Simulation summary

Formula	Space group	Theory	Result
Zr5Ge3	P63/mcm	r²SCAN	λ 0.27; percentage of the electron-phonon coupling constant λ from the three lowest branches 7 %; superconducting critical temperature T_c 0.00 K; anisotropic superconducting transition temperature 0.00 K; electronic specific heat coefficient γ including electron-phonon enhancement 9.4 mJ/(K² mol of formula units); DOS at E_F summed over both spin channels 0.39 per eV per atom
Ir2P	Fm-3m	PBEsol + spin-orbit coupling	λ 0.29; percentage of the electron-phonon coupling constant λ from the three lowest branches 51 %; superconducting critical temperature T_c 0.00 K; anisotropic superconducting transition temperature 0.00 K; electronic specific heat coefficient γ including electron-phonon enhancement 3.5 mJ/(K² mol of formula units); DOS at E_F summed over both spin channels 0.38 per eV per atom
skutterudite-type NiSb3	-	r²SCAN	λ 0.42; percentage of the electron-phonon coupling constant λ from the three lowest branches 12 %; superconducting critical temperature T_c 0.34 K; anisotropic superconducting transition temperature 0.42 K; McMillan superconducting critical temperature 0.40 K; critical temperature T_c estimated with the Allen–Dynes equation 0.40 K
FeB-type manganese monoboride	-	GGA-PBEsol	λ_ep (minority spin) 0.30; minority-spin transport electron-phonon coupling constant 0.31
TiTaB2	Amm2	r²SCAN	λ 0.30; percentage of the electron-phonon coupling constant λ from the three lowest branches 30 %; superconducting critical temperature T_c 0.00 K; anisotropic superconducting transition temperature 0.00 K; electronic specific heat coefficient γ including electron-phonon enhancement 4.5 mJ/(K² mol of formula units); DOS at E_F summed over both spin channels 0.37 per eV per atom
Sc2TiN3	I4/mmm	r²SCAN	λ 0.44; percentage of the electron-phonon coupling constant λ from the three lowest branches 43 %; superconducting critical temperature T_c 1.3 K; anisotropic superconducting transition temperature 11 K; McMillan superconducting critical temperature 1.5 K; critical temperature T_c estimated with the Allen–Dynes equation 1.5 K